Ag5Au2 [I4/mmm] / r2SCAN / unit cell volume 242.8 Å³ / number of atoms in the cell 14
Cs2F6NaTl [Fm-3m] / r2SCAN / unit cell volume 727.2 Å³ / number of atoms in the cell 40
AsB5N2P2 [R3m] / HSEsol / unit cell volume (hexagonal axes, Z = 3) 286.8 Å³ / volume per atom 9.561 Å³
GeNiY [P63/mmc] / r2SCAN / unit cell volume (6 atoms) 109.8 Å³ / volume per atom 18.29 Å³
Au4PdY [R3m] / PET-MAD-S 1.6 (machine-learned potential) / unit cell volume (hexagonal axes, 18 atoms) 343.0 Å³
Cl4HgMg3S2 [C2/m] / r2SCAN / unit cell volume 512.2 Å³ / number of formula units Z 2
Cu6La4MnS10 [P-1] / rev-vdW-DF2 / unit cell volume (Z = 1) 400.9 Å³
neodymium(III) telluride (Nd2Te3) [Pnma] / PBE0 / unit cell volume 653.8 Å³ / number of atoms in the cell 20